Calculated properties

* CrO12TeW2 (Imm2, no. 44): PET-OMat-S (machine-learned potential) cell volume V (32 atoms) 445.7 Å³, volume per atom 13.93 Å³
* Ba2CoNPt (P4/mmm, no. 123): HISS unit-cell volume 116.8 Å³, number of atoms in the cell 5, volume per atom 23.36 Å³
* HfLaO6Ta (P312, no. 149): GGA-PBE volume of the conventional unit cell (Z = 1) 131.3 Å³
* CrB-type SiSr: MS-B86bl conventional cell volume (8 atoms) 226.3 Å³
* Mg4CdZnO6 (Pm): mBEEF cell volume (12 atoms) 184.2 Å³
* PdSn3Sr (I4mm, no. 107): DFT-LDA unit cell volume (10 atoms) 249.0 Å³
* RbMnPu2Se4 (Cmcm): r²SCAN+rVV10 unit cell volume 906.6 Å³, number of formula units Z 4
* Ge-IV: Tersoff (force field) cell volume V 335.6 Å³, number of atoms in the cell 16
* BiB2Se6 (P-1): r²SCAN+rVV10 cell volume (Z = 2) 479.3 Å³, volume per atom 26.63 Å³
* AgTe2Y (P-3m1, no. 164): HSE cell volume V (4 atoms) 115.4 Å³
* F6HfMn (Fm-3m, no. 225): AM05 unit cell volume (32 atoms) 553.2 Å³
* CeCuOS (P4/nmm, no. 129): r²SCAN volume of the conventional unit cell (8 atoms) 130.7 Å³
* O4Zn2Zr (Pc, no. 7): r²SCAN cell volume V 655.8 Å³, number of atoms in the cell 56, volume per atom 11.71 Å³
* AlIn6Mg5 (Immm, no. 71): r²SCAN+rVV10 volume of the unit cell (Z = 2) 531.6 Å³, volume per atom 22.15 Å³
* CoPdGeSi (P4mm): LAK volume of the unit cell 55.16 Å³, number of formula units Z 1
* AcPt2Tl (P63/mmc): r²SCAN unit cell volume 190.6 Å³, number of atoms in the cell 8
* CLi6Te (P-6m2, no. 187): GGA-PBE unit cell volume (Z = 1) 126.9 Å³, volume per atom 15.86 Å³
* Hf5Ir4Rh (P4/mmm, no. 123): MACE-MPA-0 (machine-learned potential) volume of the conventional unit cell (10 atoms) 175.1 Å³
* Ni4W (I4/m, no. 87): r²SCAN conventional cell volume (Z = 2) 113.5 Å³
* La2MgO6Si (R-3, no. 148): GGA-PBEsol unit cell volume (hexagonal axes, 30 atoms) 328.2 Å³, volume per atom 10.94 Å³
* Co4EuIn2Ni5 (P4/mbm, no. 127): PBE+U unit cell volume 336.2 Å³, number of atoms in the cell 24
* Ag3NiO6 (P2/m, no. 10): r²SCAN unit-cell volume (Z = 1) 111.8 Å³
* CaIrO3-type MgO3Si: rigid-ion Morse (force field) unit-cell volume 173.9 Å³, number of atoms in the cell 20
* AlGa2N3 (Cmc2_1, no. 36): r²SCAN unit cell volume (Z = 4) 265.0 Å³
* Ge3Si (Cmcm, no. 63): GGA-PBE volume of the unit cell 367.7 Å³, number of formula units Z 4
* BGaMn (C2/m, no. 12): r²SCAN conventional cell volume 1454 Å³, number of atoms in the cell 120, volume per atom 12.12 Å³
* double perovskite CuO6Sr2Te: r²SCAN+U+rVV10 unit-cell volume 248.4 Å³, number of formula units Z 2, volume per atom 12.42 Å³
* Ca3La3CdPb (R-3m): r²SCAN volume of the unit cell (hexagonal axes) 791.2 Å³, number of formula units Z 3
* Mn2O12PbTi3 (P-42_1m, no. 113): r²SCAN+U unit cell volume 381.6 Å³, number of atoms in the cell 36, volume per atom 10.60 Å³
* BRu (I4_1md, no. 109): PET-OMAD-S (machine-learned potential) cell volume V (Z = 4) 79.68 Å³, volume per atom 9.960 Å³
* AlB3N4 (Imm2, no. 44): GFN1-xTB (tight binding) (remark: doubtful: it relaxed to a cell whose proportions differ from the given one's by over 8%) conventional cell volume 184.8 Å³, number of atoms in the cell 16
* CaRu2Si2Y (P4mm, no. 99): BEEF-vdW conventional cell volume (6 atoms) 118.2 Å³